DFT results

| Compound | Space group | Case | Method | Remark | Result | experiment |
|---|---|---|---|---|---|---|
| cubic double perovskite Sr₂AlTaO₆ | - | 8 GPa | r²SCAN | - | V/N 11 Å3/atom | - |
| Ca₂Pd₂Zn | C2/c | - | r²SCAN | - | reflectance (λ = 450 nm) 44 %; reflectance (λ = 550 nm) 56 %; reflectance (λ = 633 nm) 62 %; reflectance (λ = 650 nm) 62 % | - |
| amorphous Ge38Sb6Te29Se27 | - | - | r2SCAN+rVV10 | a learned potential made the glass; this method failed its lab check; its conductivities tend to be low | κ at 300 K in the Allen-Feldman model 0.161 W/(m K); thermal diffusivity α at 300 K 0.121 mm²/s | - |
| Tl2PaBr6 | P21/c | - | r2SCAN+rVV10 | - | electron effective mass 17.00 mₑ | - |
| ML MoSSe (Se side down) contacted by NiSi₂(110) | - | - | r2SCAN+rVV10 with HSE06 band edges | this method failed a lab check: a barrier's change between two contacts, against spectra | electron barrier height 1.203 eV; hole barrier height 0.744 eV | - |
| Ca2NH | Fd-3m | - | r²SCAN | - | Fröhlich coupling constant α for electrons 2.33; polaron binding energy for electrons 203 meV; electron polaron effective mass 2.6 mₑ; hole Fröhlich coupling constant 3.94; polaron binding energy for holes 352 meV | - |
| ordered Ga₀.₈₇₅Al₀.₁₂₅P | F4̄3m | P(2p) photoemission peak, reference: CoP, in space group 62 | r²SCAN | - | VBM-referenced binding energy (BE) 127.86 eV; core-level shift -1.64 eV; ΔBE (initial-state contribution) -2.16 eV; relaxation contribution to the binding energy shift 0.52 eV | - |
| Rb₂Sc₂F₄Br₃Cl | I4mm | -3% (001) biaxial strain | PBEsol | - | static εr 8 | - |
| NaSr₂ReO₆ | P2₁/c | - | r²SCAN | - | b-axis electron effective mass 1.3 mₑ; me* at 17° from the (100) plane normal 1.5 mₑ; electron effective mass at 17° from the c axis 2.3 mₑ | - |
| Ti₂Co₃Ge | P6₃/mmc | in the Hf₂Co₃Ge lattice | BEEF-vdW | - | electronic DOS in a window of about ±0.4 eV centered on the Fermi energy 1.312 states/eV per atom | - |
| AgCd₂TlSe₄ | I4̄2m | - | optB88-vdW | - | formation energy per atom -0.4 eV atom⁻¹ | - |
| Ca₂Ni₂Si | Immm | - | r²SCAN | - | Ni 3d PDOS per atom integrated over occupied states 9.0; occupied Ni 3d band center relative to the Fermi level -1.81 eV; Si 3p PDOS per atom integrated over occupied states 3.6; occupied Si 3p band center relative to the Fermi level -3.13 eV | - |
| Cu₅InSi | P4/mmm | - | r²SCAN | - | shear elastic modulus 41.9 GPa; elastic modulus (E) 113 GPa; Poisson ratio (ν) 0.35; density 7.94 g/cc; bulk modulus of elasticity 128 GPa; elastic anisotropy index Aᵁ 0.34 | - |
| stibivanite (VSb₂O₅) | C2/c | - | r2SCAN+U | - | shear elastic modulus 23.7 GPa; elastic modulus (E) 55.4 GPa; Poisson ratio (ν) 0.17; density 5.13 g/cc; bulk modulus of elasticity 22.0 GPa; elastic anisotropy index Aᵁ 3.8 | density = 5.26 g/cm³ (stibivanite-2M, calculated from X-ray cell) |
| ZrCo2Al | Pm-3m | - | MACE-MPA-0 (machine-learned potential) | - | bulk elastic modulus 156 GPa | - |
| SrNiN | Pnma | double counting: following, bands: pbesol, kelvin: 600 | PBEsol+DMFT at 600 K | - | magnetic-ion contribution to the states at the poorer edge of the DMFT gap (0 if there is no gap or a wide band sets it) 0.00 % | - |